We ran PBEsol on cubic antiperovskite La<sub>3</sub>AlN and found that its phonon-limited resistivity at 300 K along the best direction is 32.25 μΩ cm, its ratio of the highest to the lowest resistivity by direction is 1.00, its phonon-limited resistivity at 77 K by Ziman's formula is 5.76 μΩ cm, its rise of the phonon-limited resistivity with temperature at 300 K is 0.361 % per K, its Drude lifetime of the electrons at 300 K is 10.6 fs and its plasma energy in PBEsol is 3.78 eV.